Computed values

| Crystal | Symmetry | Method | Result |
|---|---|---|---|
| La3Ni2Ge2 | Immm | DFT-r2SCAN | unit-cell volume (14 atoms) 331.4 Å³ |
| BaLaSe2F | P4/nmm | DFT-PBEsol | unit-cell volume 274.4 Å³; number of atoms in the cell 10 |
| ReMoB2 | Amm2 | DFT-HSE06 | unit cell volume 80.02 Å³; number of atoms in the cell 8; volume per atom 10.00 Å³ |
| Ti3Pt2NiGe3 | P3m1 | DFT-r2SCAN | cell volume 150.0 Å³; number of atoms in the cell 9 |
| Cs2Rb6TeSe3 | Fmm2 | SevenNet-0 (machine-learned potential) | unit cell volume 2333 Å³; number of atoms in the cell 48; volume per atom 48.60 Å³ |
| V5Pd7 | C2/m | PET-MAD-S 1.6 (machine-learned potential) | unit-cell volume (Z = 2) 336.9 Å³ |
| MgZnHgTe3 | Imm2 | PET-MAD-S 1.6 (machine-learned potential) | volume of the unit cell 389.3 Å³; number of formula units Z 2; volume per atom 32.44 Å³ |
| CaWO4 | I41/a | Hartree-Fock | unit cell volume (Z = 4) 329.5 Å³; volume per atom 13.73 Å³ |
| TiNbRu4Al2 | Pmm2 | PET-OMat-S (machine-learned potential) | volume of the unit cell (8 atoms) 118.9 Å³ |
| LiCoSiO4 | Imma | DFT-r2SCAN | unit cell volume (28 atoms) 240.2 Å³ |
| CF4 | C2/c | r2SCAN+rVV10 | volume of the conventional unit cell 236.4 Å³; number of formula units Z 4; volume per atom 11.82 Å³ |
| Ti12ZnGa3 | P4/mmm | DFT-r2SCAN | volume of the conventional unit cell (Z = 1) 258.7 Å³; volume per atom 16.17 Å³ |
| Hf6MnFe5 | Immm | DFT-r2SCAN | unit cell volume 366.2 Å³; number of atoms in the cell 24 |
| MgNiO2 | Pmmm | SevenNet-0 (machine-learned potential) | unit cell volume (4 atoms) 38.10 Å³ |
| Ir2PtNiSi4 | Pm | AM05 | cell volume V 109.9 Å³; number of formula units Z 1; volume per atom 13.73 Å³ |
| CuSCN | P63mc | DFT-r2SCAN | unit cell volume (8 atoms) 135.7 Å³ |